| crystal | space group | method | remark | result |
|---|---|---|---|---|
| Ba2RuFeSe6 | Fm-3m | r2SCAN | another spin order may be lower | magnetic moment 7.58 μB per formula unit |
| Y3Ni7B2 | R-3m | r2SCAN | - | total magnetic moment 0.00 μB/formula unit |
| Y2ScN3 | P-3m1 | r2SCAN | - | net magnetic moment 0.00 μB/formula unit |
| La2Zn3Al | Fmmm | r2SCAN | - | magnetic moment per formula unit 0.53 μB |
| YPt | Pm-3m | r2SCAN+rVV10 | - | net moment per formula unit 0.00 μB |
| BaSbTe2F | P21/m | vdW-DF3-opt2 | - | magnetic moment per formula unit 0.00 μB |
| Zr6Tl2O | Fm-3m | r2SCAN | - | total spin moment per formula unit 0.00 μB |
| CoBi2O6 | P-31m | HLE17 | other calculations of this phase find no net moment | total spin moment per formula unit 3.01 μB |
| scheelite-type NaIO4 | - | r2SCAN | - | total magnetic moment 0.00 μB per formula unit |
| RuCoPdNi | Pmmm | revPBE | another spin order may be lower | magnetic moment 4.28 μB per formula unit |
| HgPO3Cl | P21 | r2SCAN+rVV10 | - | magnetic moment per formula unit 0.00 μB |
| Pb2MgIrO6 | C2/m | r2SCAN | - | total magnetic moment per formula unit 0.00 μB |
| Sr2GaSnN | P21/m | r2SCAN+rVV10 | - | net magnetic moment 0.00 μB per formula unit |
| BaO | I-43d | r2SCAN | - | net moment per formula unit 0.00 μB |
| NaLiNb2O6 | P-31c | r2SCAN | - | magnetic moment per formula unit 0.00 μB |
| Mn2ZrWO8 | Amm2 | r2SCAN | another spin order may be lower | magnetic moment 8.00 μB per formula unit |
| α-YbAlB4 | - | r2SCAN | - | net magnetic moment 0.00 μB/formula unit |
| Li2TbTl | Fm-3m | r2SCAN | 4f moments left out | total magnetic moment 0.00 μB per formula unit |
| LaOs2B2 | Fddd | r2SCAN+rVV10 | - | total magnetic moment 0.00 μB/formula unit |
| LiNiFeCl6 | Pnn2 | r2SCAN+U | - | total magnetic moment 0.00 μB per formula unit |
| Ni3(BO3)2 | Pnnm | r2SCAN+U | - | total magnetic moment 0.00 μB per formula unit |
| RbAg2MnCl6 | P-1 | r2SCAN+U+rVV10 | - | magnetic moment 0.00 μB/formula unit |
| AuInHfO5 | P21/c | r2SCAN | - | magnetic moment per formula unit 0.00 μB |
| InZr4Te8 | R-3m | r2SCAN | - | magnetic moment 0.00 μB per formula unit |